ZnC2O4·2H2O [C2/c] | r²SCAN+rVV10 | magnetic moment: 0.00 μB per formula unit
HgO6TeTi [P312] | r²SCAN+rVV10 | magnetic moment per formula unit: 0.00 μB
KCuO (potassium copper oxide) [I4/mmm] | r²SCAN+rVV10 | total spin moment: 0.00 μB per formula unit
Sm2Pt2Ag intermetallic [P4/mbm] | r2SCAN meta-GGA (remark: 4f moments left out) | net moment: 0.00 μB per formula unit
Mg4ZnO5 [R-3m] | HSE06 hybrid DFT | magnetic moment per formula unit: 0.00 μB
Sr2MnIrO6 (strontium manganese iridium oxide) [I4/m] | r²SCAN+U | total spin moment per formula unit: 0.00 μB
AlIn15S16Te8 [Cm] | HSEsol | magnetic moment: 0.00 μB per formula unit
CsRuS2 (cesium ruthenium sulfide) [C2/c] | r2SCAN meta-GGA | magnetic moment: 0.00 μB/formula unit
Fe5Co7Si4 (iron cobalt silicide) [P-43m] | r2SCAN meta-GGA | total magnetic moment: 23.00 μB per formula unit
Y2MgS3F2 [I4/mmm] | r2SCAN meta-GGA | magnetic moment per formula unit: 0.00 μB
Zr2Co3Si5 (zirconium cobalt silicide) [Ibam] | r2SCAN meta-GGA | total spin moment per formula unit: 0.00 μB
YIr3 intermetallic [R-3m] | r2SCAN meta-GGA | net moment: 0.00 μB per formula unit